Crystal & Symmetry & Case & Method & Result \\
\hline
Ra₂Nb₅O₉ & P4/mmm, tetragonal & (001) facet & r2SCAN & surface energy per unit area 1.0 J m-2 \\
Th₄PdPt₃ & Pmm2, orthorhombic & - & r2SCAN & absorption cross section per unit volume of a small sphere in water from 400 to 700 nm 20 μm²/μm³; absorption cross section per unit volume of a small sphere in water from 700 to 1350 nm 5.7 μm²/μm³ \\